Calculated properties

r2SCAN meta-GGA predicts that Ce5Ti2O12 (space group C2/m, #12) (remark: without scattering by electrons or spins; metallic, and in good metals electrons carry most of the heat; the lattice part leaves out scattering by electrons, so may be too high) has a lattice thermal conductivity along the a axis at 300 K from the Boltzmann transport equation with r2SCAN of 4.56 W/mK, a lattice thermal cond. κ_latt ∥ b (T = 300 K, r2SCAN, Boltzmann eq.) of 5.36 W/mK, a κL along c at 300 K (r2SCAN-BTE) of 4.22 W/mK, an isotope-pure κph at T = 300 K, averaged over directions (BTE, r2SCAN) of 4.75 W/mK and a lattice thermal conductivity along the most conductive direction at 300 K (BTE, r2SCAN) of 5.36 W/mK.
r2SCAN meta-GGA predicts that Zn3InAlO6 (space group R3m, #160) has a lattice thermal conductivity along the a axis at 300 K from the Boltzmann transport equation with r2SCAN of 30.55 W/mK, a lattice thermal cond. κ_latt ∥ b (T = 300 K, r2SCAN, Boltzmann eq.) of 30.55 W/mK, a κL along c at 300 K (r2SCAN-BTE) of 15.01 W/mK, a phonon MFP at 50% of cumulative κL at 300 K from the Boltzmann transport equation with r2SCAN of 129.1 nm, an isotope-pure κph at T = 300 K, averaged over directions (BTE, r2SCAN) of 26.54 W/mK and a proportion of heat-carrying phonon scattering due to four-phonon interactions in an r2SCAN BTE calculation at 300 K of 7.4 %.
r2SCAN meta-GGA gives Sc3IrO6 (space group R-3, #148) a lattice thermal conductivity along the a axis at 300 K from the Boltzmann transport equation with r2SCAN of 11.64 W/mK, a lattice thermal cond. κ_latt ∥ b (T = 300 K, r2SCAN, Boltzmann eq.) of 11.64 W/mK, a κL along c at 300 K (r2SCAN-BTE) of 11.46 W/mK, a phonon MFP at 50% of cumulative κL at 300 K from the Boltzmann transport equation with r2SCAN of 67.8 nm, an isotope-pure κph at T = 300 K, averaged over directions (BTE, r2SCAN) of 11.60 W/mK and a proportion of heat-carrying phonon scattering due to four-phonon interactions in an r2SCAN BTE calculation at 300 K of 2.4 %.
r2SCAN meta-GGA gives CdAlGe3Si3AsS (space group R3m, #160) (remark: without scattering by electrons; metallic, and in good metals electrons carry most of the heat; the lattice part leaves out scattering by electrons, so may be too high) a lattice thermal conductivity along the a axis at 300 K from the Boltzmann transport equation with r2SCAN of 22.74 W/mK, a lattice thermal cond. κ_latt ∥ b (T = 300 K, r2SCAN, Boltzmann eq.) of 22.74 W/mK, a κL along c at 300 K (r2SCAN-BTE) of 6.52 W/mK, an isotope-pure κph at T = 300 K, averaged over directions (BTE, r2SCAN) of 20.76 W/mK and a lattice thermal conductivity along the most conductive direction at 300 K (BTE, r2SCAN) of 22.74 W/mK.
r2SCAN meta-GGA gives Mg3SiO5 (space group P63mc) a lattice thermal conductivity along the a axis at 300 K from the Boltzmann transport equation with r2SCAN of 1.73 W/mK, a lattice thermal cond. κ_latt ∥ b (T = 300 K, r2SCAN, Boltzmann eq.) of 1.73 W/mK, a κL along c at 300 K (r2SCAN-BTE) of 2.18 W/mK, a phonon MFP at 50% of cumulative κL at 300 K from the Boltzmann transport equation with r2SCAN of 2.2 nm, an isotope-pure κph at T = 300 K, averaged over directions (BTE, r2SCAN) of 1.90 W/mK and a proportion of heat-carrying phonon scattering due to four-phonon interactions in an r2SCAN BTE calculation at 300 K of 12.7 %.
r²SCAN+rVV10 predicts that rhombohedral aluminum carbide has a lattice thermal conductivity along the a axis at 300 K from the Boltzmann transport equation with r2SCAN of 29.52 W/mK, a lattice thermal cond. κ_latt ∥ b (T = 300 K, r2SCAN, Boltzmann eq.) of 29.52 W/mK, a κL along c at 300 K (r2SCAN-BTE) of 28.82 W/mK, a phonon MFP at 50% of cumulative κL at 300 K from the Boltzmann transport equation with r2SCAN of 56.3 nm, an isotope-pure κph at T = 300 K, averaged over directions (BTE, r2SCAN) of 29.34 W/mK and a proportion of heat-carrying phonon scattering due to four-phonon interactions in an r2SCAN BTE calculation at 300 K of 3.9 %.
r2SCAN meta-GGA gives Ag2FeSnSe4 (space group I-42m) (remark: without scattering by spins) a lattice thermal conductivity along the a axis at 300 K from the Boltzmann transport equation with r2SCAN of 1.19 W/mK, a lattice thermal cond. κ_latt ∥ b (T = 300 K, r2SCAN, Boltzmann eq.) of 1.19 W/mK, a κL along c at 300 K (r2SCAN-BTE) of 0.96 W/mK, an isotope-pure κph at T = 300 K, averaged over directions (BTE, r2SCAN) of 1.11 W/mK and a lattice thermal conductivity along the most conductive direction at 300 K (BTE, r2SCAN) of 1.19 W/mK.
r²SCAN+rVV10 gives defect chalcopyrite zinc gallium telluride a lattice thermal conductivity along the a axis at 300 K from the Boltzmann transport equation with r2SCAN of 5.39 W/mK, a lattice thermal cond. κ_latt ∥ b (T = 300 K, r2SCAN, Boltzmann eq.) of 5.39 W/mK, a κL along c at 300 K (r2SCAN-BTE) of 5.97 W/mK, a phonon MFP at 50% of cumulative κL at 300 K from the Boltzmann transport equation with r2SCAN of 89.5 nm, an isotope-pure κph at T = 300 K, averaged over directions (BTE, r2SCAN) of 5.72 W/mK and a proportion of heat-carrying phonon scattering due to four-phonon interactions in an r2SCAN BTE calculation at 300 K of 7.9 %.
r2SCAN meta-GGA gives Sr2Hf7O16 (space group R-3, #148) a lattice thermal conductivity along the a axis at 300 K from the Boltzmann transport equation with r2SCAN of 5.39 W/mK, a lattice thermal cond. κ_latt ∥ b (T = 300 K, r2SCAN, Boltzmann eq.) of 5.39 W/mK, a κL along c at 300 K (r2SCAN-BTE) of 6.62 W/mK, a phonon MFP at 50% of cumulative κL at 300 K from the Boltzmann transport equation with r2SCAN of 41.8 nm, an isotope-pure κph at T = 300 K, averaged over directions (BTE, r2SCAN) of 5.80 W/mK and a proportion of heat-carrying phonon scattering due to four-phonon interactions in an r2SCAN BTE calculation at 300 K of 5.0 %.
r2SCAN meta-GGA gives HgBeTe2 (space group I-42d, #122) a lattice thermal conductivity along the a axis at 300 K from the Boltzmann transport equation with r2SCAN of 1.71 W/mK, a lattice thermal cond. κ_latt ∥ b (T = 300 K, r2SCAN, Boltzmann eq.) of 1.71 W/mK, a κL along c at 300 K (r2SCAN-BTE) of 1.56 W/mK, a phonon MFP at 50% of cumulative κL at 300 K from the Boltzmann transport equation with r2SCAN of 127.3 nm, an isotope-pure κph at T = 300 K, averaged over directions (BTE, r2SCAN) of 1.66 W/mK and a proportion of heat-carrying phonon scattering due to four-phonon interactions in an r2SCAN BTE calculation at 300 K of 22.0 %.
r2SCAN meta-GGA predicts that tin tungstate (SnWO4) (space group Pnna, #52) has a lattice thermal conductivity along the a axis at 300 K from the Boltzmann transport equation with r2SCAN of 1.80 W/mK, a lattice thermal cond. κ_latt ∥ b (T = 300 K, r2SCAN, Boltzmann eq.) of 1.69 W/mK, a κL along c at 300 K (r2SCAN-BTE) of 1.52 W/mK, a phonon MFP at 50% of cumulative κL at 300 K from the Boltzmann transport equation with r2SCAN of 1.6 nm, an isotope-pure κph at T = 300 K, averaged over directions (BTE, r2SCAN) of 1.68 W/mK and a proportion of heat-carrying phonon scattering due to four-phonon interactions in an r2SCAN BTE calculation at 300 K of 20.8 %.
Measurements on GaN (P63mc) find a thermal conductivity of 2 W/(cm K) (single crystal, 1e+18 carriers per cm³, in the basal plane, 298 K, n-type, laser flash) and a thermal conductivity of 2 W/(cm K) (single crystal, 1e+18 carriers per cm³, along c, 298 K, n-type, laser flash). r2SCAN meta-GGA gives gallium nitride (GaN) (space group P4_2/mnm, #136) a lattice thermal conductivity along the a axis at 300 K from the Boltzmann transport equation with r2SCAN of 134.07 W/mK, a lattice thermal cond. κ_latt ∥ b (T = 300 K, r2SCAN, Boltzmann eq.) of 134.07 W/mK, a κL along c at 300 K (r2SCAN-BTE) of 183.10 W/mK, a phonon MFP at 50% of cumulative κL at 300 K from the Boltzmann transport equation with r2SCAN of 689.5 nm, an isotope-pure κph at T = 300 K, averaged over directions (BTE, r2SCAN) of 161.74 W/mK and a proportion of heat-carrying phonon scattering due to four-phonon interactions in an r2SCAN BTE calculation at 300 K of 4.8 %.
r²SCAN+rVV10 gives BiGa2Te4 (space group P4/nnc, #126) a lattice thermal conductivity along the a axis at 300 K from the Boltzmann transport equation with r2SCAN of 1.39 W/mK, a lattice thermal cond. κ_latt ∥ b (T = 300 K, r2SCAN, Boltzmann eq.) of 1.39 W/mK, a κL along c at 300 K (r2SCAN-BTE) of 2.58 W/mK, a phonon MFP at 50% of cumulative κL at 300 K from the Boltzmann transport equation with r2SCAN of 62.7 nm, an isotope-pure κph at T = 300 K, averaged over directions (BTE, r2SCAN) of 1.83 W/mK and a proportion of heat-carrying phonon scattering due to four-phonon interactions in an r2SCAN BTE calculation at 300 K of 7.7 %.
r2SCAN meta-GGA gives MgAl2SiN4 (space group I-42m, #121) a lattice thermal conductivity along the a axis at 300 K from the Boltzmann transport equation with r2SCAN of 125.68 W/mK, a lattice thermal cond. κ_latt ∥ b (T = 300 K, r2SCAN, Boltzmann eq.) of 125.68 W/mK, a κL along c at 300 K (r2SCAN-BTE) of 118.84 W/mK, a phonon MFP at 50% of cumulative κL at 300 K from the Boltzmann transport equation with r2SCAN of 169.1 nm, an isotope-pure κph at T = 300 K, averaged over directions (BTE, r2SCAN) of 131.51 W/mK and a proportion of heat-carrying phonon scattering due to four-phonon interactions in an r2SCAN BTE calculation at 300 K of 1.8 %.
r²SCAN+rVV10 predicts that ZnSiBi2 (space group I-42d) (remark: without scattering by electrons; metallic, and in good metals electrons carry most of the heat; the lattice part leaves out scattering by electrons, so may be too high) has a lattice thermal conductivity along the a axis at 300 K from the Boltzmann transport equation with r2SCAN of 8.81 W/mK, a lattice thermal cond. κ_latt ∥ b (T = 300 K, r2SCAN, Boltzmann eq.) of 8.81 W/mK, a κL along c at 300 K (r2SCAN-BTE) of 8.23 W/mK, an isotope-pure κph at T = 300 K, averaged over directions (BTE, r2SCAN) of 8.72 W/mK and a lattice thermal conductivity along the most conductive direction at 300 K (BTE, r2SCAN) of 8.81 W/mK.
r2SCAN meta-GGA predicts that Mg2TaN3 (space group Cmc2_1, #36) has a lattice thermal conductivity along the a axis at 300 K from the Boltzmann transport equation with r2SCAN of 31.37 W/mK, a lattice thermal cond. κ_latt ∥ b (T = 300 K, r2SCAN, Boltzmann eq.) of 32.29 W/mK, a κL along c at 300 K (r2SCAN-BTE) of 37.59 W/mK, a phonon MFP at 50% of cumulative κL at 300 K from the Boltzmann transport equation with r2SCAN of 185.1 nm, an isotope-pure κph at T = 300 K, averaged over directions (BTE, r2SCAN) of 34.48 W/mK and a proportion of heat-carrying phonon scattering due to four-phonon interactions in an r2SCAN BTE calculation at 300 K of 2.2 %.
r2SCAN meta-GGA predicts that BiMoO4 (space group Cmcm, #63) (remark: without scattering by electrons; metallic, and in good metals electrons carry most of the heat; the lattice part leaves out scattering by electrons, so may be too high) has a lattice thermal conductivity along the a axis at 300 K from the Boltzmann transport equation with r2SCAN of 7.17 W/mK, a lattice thermal cond. κ_latt ∥ b (T = 300 K, r2SCAN, Boltzmann eq.) of 2.46 W/mK, a κL along c at 300 K (r2SCAN-BTE) of 3.25 W/mK, an isotope-pure κph at T = 300 K, averaged over directions (BTE, r2SCAN) of 4.32 W/mK and a lattice thermal conductivity along the most conductive direction at 300 K (BTE, r2SCAN) of 7.17 W/mK.
r2SCAN meta-GGA gives CaGe2O5 (space group Pbam, #55) a lattice thermal conductivity along the a axis at 300 K from the Boltzmann transport equation with r2SCAN of 7.68 W/mK, a lattice thermal cond. κ_latt ∥ b (T = 300 K, r2SCAN, Boltzmann eq.) of 11.49 W/mK, a κL along c at 300 K (r2SCAN-BTE) of 11.96 W/mK, a phonon MFP at 50% of cumulative κL at 300 K from the Boltzmann transport equation with r2SCAN of 63.5 nm, an isotope-pure κph at T = 300 K, averaged over directions (BTE, r2SCAN) of 10.56 W/mK and a proportion of heat-carrying phonon scattering due to four-phonon interactions in an r2SCAN BTE calculation at 300 K of 3.4 %.
r2SCAN meta-GGA predicts that PbSnTeO6 (space group P-31c, #163) has a lattice thermal conductivity along the a axis at 300 K from the Boltzmann transport equation with r2SCAN of 4.76 W/mK, a lattice thermal cond. κ_latt ∥ b (T = 300 K, r2SCAN, Boltzmann eq.) of 4.76 W/mK, a κL along c at 300 K (r2SCAN-BTE) of 2.12 W/mK, a phonon MFP at 50% of cumulative κL at 300 K from the Boltzmann transport equation with r2SCAN of 10.9 nm, an isotope-pure κph at T = 300 K, averaged over directions (BTE, r2SCAN) of 3.92 W/mK and a proportion of heat-carrying phonon scattering due to four-phonon interactions in an r2SCAN BTE calculation at 300 K of 11.8 %.
r2SCAN meta-GGA gives magnesium orthovanadate (Mg3V2O8) (space group Cmce, #64) a lattice thermal conductivity along the a axis at 300 K from the Boltzmann transport equation with r2SCAN of 9.27 W/mK, a lattice thermal cond. κ_latt ∥ b (T = 300 K, r2SCAN, Boltzmann eq.) of 8.65 W/mK, a κL along c at 300 K (r2SCAN-BTE) of 10.59 W/mK, a phonon MFP at 50% of cumulative κL at 300 K from the Boltzmann transport equation with r2SCAN of 50.9 nm, an isotope-pure κph at T = 300 K, averaged over directions (BTE, r2SCAN) of 9.55 W/mK and a proportion of heat-carrying phonon scattering due to four-phonon interactions in an r2SCAN BTE calculation at 300 K of 3.0 %.
r2SCAN meta-GGA predicts that Si2BP (space group I-42d) has a lattice thermal conductivity along the a axis at 300 K from the Boltzmann transport equation with r2SCAN of 161.65 W/mK, a lattice thermal cond. κ_latt ∥ b (T = 300 K, r2SCAN, Boltzmann eq.) of 161.65 W/mK, a κL along c at 300 K (r2SCAN-BTE) of 164.60 W/mK, a phonon MFP at 50% of cumulative κL at 300 K from the Boltzmann transport equation with r2SCAN of 461.5 nm, an isotope-pure κph at T = 300 K, averaged over directions (BTE, r2SCAN) of 173.37 W/mK and a proportion of heat-carrying phonon scattering due to four-phonon interactions in an r2SCAN BTE calculation at 300 K of 4.0 %.
r²SCAN+rVV10 gives GaGeAs (space group Pmn2_1, #31) a lattice thermal conductivity along the a axis at 300 K from the Boltzmann transport equation with r2SCAN of 38.48 W/mK, a lattice thermal cond. κ_latt ∥ b (T = 300 K, r2SCAN, Boltzmann eq.) of 34.78 W/mK, a κL along c at 300 K (r2SCAN-BTE) of 34.72 W/mK, a phonon MFP at 50% of cumulative κL at 300 K from the Boltzmann transport equation with r2SCAN of 234.8 nm, an isotope-pure κph at T = 300 K, averaged over directions (BTE, r2SCAN) of 37.67 W/mK and a proportion of heat-carrying phonon scattering due to four-phonon interactions in an r2SCAN BTE calculation at 300 K of 8.9 %.
r2SCAN meta-GGA gives ordered Ga0.5Al0.5Sb (space group P-4m2, #115) a lattice thermal conductivity along the a axis at 300 K from the Boltzmann transport equation with r2SCAN of 45.14 W/mK, a lattice thermal cond. κ_latt ∥ b (T = 300 K, r2SCAN, Boltzmann eq.) of 45.14 W/mK, a κL along c at 300 K (r2SCAN-BTE) of 40.40 W/mK, a phonon MFP at 50% of cumulative κL at 300 K from the Boltzmann transport equation with r2SCAN of 1153.4 nm, an isotope-pure κph at T = 300 K, averaged over directions (BTE, r2SCAN) of 44.49 W/mK and a proportion of heat-carrying phonon scattering due to four-phonon interactions in an r2SCAN BTE calculation at 300 K of 18.7 %.